Simulation summary

Ru12Ca2P7 (P-6, no. 174)
functional: r²SCAN
bulk modulus: 221 GPa

NbPd3(001) deposited on Si3Ge(110) [diamond structure (100)]
functional: r2SCAN+rVV10
shortest distance across: 2.38 Å
interface dipole: -0.115 eV

chalcopyrite ZnGeP2, B replacing Zn, site fraction 1/10
functional: r²SCAN
lattice constant a: 5.390 Å
lattice constant c: 10.72 Å
mean distance from the doped site to its 4 nearest neighbours: 2.054 Å
change in volume per atom: -2.171 %

CsRb2Te2 (Cmcm)
functional: r2SCAN+rVV10
calculated band gap: 0.0 eV

Al2Ca3O6 (I4/mmm, no. 139)
functional: DD-r2SCANH
calculated band gap: 5.7 eV

Ga2ZrLuLa (I-4m2, no. 119)
functional: r²SCAN
formation energy: -0.5 eV per atom

PbGeTeO6 (P-6c2, no. 188), keeping the BaGeTeO6 lattice
functional: MN12-SX
calculated band gap: 4.1 eV

Ga4ZnAs4S (R3m, no. 160), H interstitial (H_i), under the most favorable growth conditions for the defect
functional: r2SCAN with HSE06 band edges
formation energy with Fermi level at valence band top (charge +1): 1.29 eV
formation energy with Fermi level at valence band top (charge -1): 2.69 eV

V2RhSrO8 (P-3m1, no. 164)
functional: r²SCAN
magnetisation: 0.066 T
spin polarisation at Fermi level: -100 %

Pt3Rh2Nb3 (Pmmm, no. 47)
functional: r²SCAN
interband ε2 (0.5 eV): 53
interband ε2 (0.75 eV): 45
interband ε2 (1 eV): 42
interband ε2 (1.25 eV): 44
interband ε2 (1.5 eV): 49
interband ε2 (2 eV): 40

GaBaNaF6 (P312, no. 149), neutral H interstitial (H_i), supercell of 27 atoms
functional: HLE17
net spin moment of the cell: 1 μB

CrTa4ZrB6 (P2/m)
functional: optB86b-vdW
remark: doubtful: it includes the strain energy of another functional's geometry
formation energy: -0.5 eV per atom

La2MgCa (Pmm2, no. 25)
functional: PET-OMat-S (machine-learned potential)
lowest optical phonon at the zone centre (negative if imaginary): 48.12 cm⁻¹

BiIn2 (Immm, no. 71)
functional: r2SCAN+rVV10
mean Bader charge (In): 0.11 e
mean Bader charge (Bi): -0.22 e

Zn2Cu3Sr (P6/mmm, no. 191)
functional: r²SCAN
formation energy: -0.1 eV per atom

PuURa2O6 (Fm-3m, no. 225)
functional: r2SCAN+U
net magnetic moment: 0.6 μB per atom

PdTiBaAs2 (I-4m2, no. 119)
functional: r²SCAN
gap slope with pressure: -22.4 meV/GPa
calculated gap slope with log volume: 1.45 eV
calculated least direct gap slope with log volume: 2.08 eV
hydrostatic bulk modulus: 64.5 GPa

Ti2Si5C7 (R3m)
functional: PET-OMat-S+D3(BJ) (machine-learned potential)
remark: without LO-TO splitting
highest zone-center phonon frequency: 884 cm⁻¹

ordered K0.5Na0.5GaTi2O6 (P21/m, no. 11), (001) facet, against: Si
functional: HSE06, as a correction to r2SCAN+rVV10
surface ionisation energy by HSE06: 5.90 eV
surface electron affinity by HSE06: 1.07 eV

alpha-Sb2Te3, [1-100]–[11-20] shear strain: +3.6%
functional: rVV10
energy relative to the unstrained cell: 3.561 meV/atom
shear stress: 0.929 GPa

Cu2MoBr6 (R-3)
functional: r2SCAN+D3(BJ)
formation energy: -0.7 eV per atom

amorphous WO3, F on O's site
functional: HSE06
remark: this method failed its lab check; a learned potential made the glass
standard deviation over sites of the transition level above valence band (+1/0): 0.24 eV

Y4Ge5Si2 (P2/m, no. 10)
functional: r²SCAN
shear modulus: 47.1 GPa
Young's modulus: 119 GPa
Poisson ratio: 0.26
density: 5.61 g/cm³
hydrostatic bulk modulus: 82.1 GPa
universal anisotropy index: 0.42

WMo3 (Cm)
functional: r²SCAN
volume: 16 Å³ per atom

Sn9TiO20 (C2/m, no. 12), N dopant on an O site (N_O), Wyckoff site 4i, x = 0.06, y = 0, z = 0.25
functional: r2SCAN with HSE06 band edges
remark: further charges may be stable
transition level above valence band (0/-1): 2.16 eV
transition level below conduction band (0/-1): 1.11 eV

Al3Ta4Ti2C3 (C2/c, no. 15)
functional: r²SCAN
volume: 14 Å³ per atom

RuFe8Mo3 (P3m1, no. 156)
functional: r²SCAN
remark: metallic, and in good metals electrons carry most of the heat
bulk over shear modulus: 2.12
longitudinal sound speed: 5.86 km/s
transverse sound speed: 3.15 km/s
mean sound speed: 3.52 km/s
Debye temperature: 447 K
minimum lattice thermal conductivity: 1.2 W/(m K)

Zn5Cu4Sr2 (C2/m, no. 12)
functional: r²SCAN
interband ε2 (0.5 eV): 111
interband ε2 (0.75 eV): 69
interband ε2 (1 eV): 48
interband ε2 (1.25 eV): 33
interband ε2 (1.5 eV): 21
interband ε2 (2 eV): 11

Sr6TeSe2S3 (C2/m, no. 12)
functional: r2SCAN+rVV10
field gradient Vzz (Te): 2.96 ×10²¹ V/m²
field gradient's asymmetry (Te): 0.85
field gradient Vzz (Se): 2.22 ×10²¹ V/m²
field gradient's asymmetry (Se): 0.37

Be2PtO3 (P42/mmc)
functional: r²SCAN
net magnetic moment: 0.0 μB per atom

ScSi (Pnma)
functional: r²SCAN
volume: 18 Å³ per atom

Cd6SSe3Te2 (Pm, no. 6)
functional: M08-SO
calculated widest gap near the Fermi level: 2.418 eV
calculated gap between filled and empty levels: 2.418 eV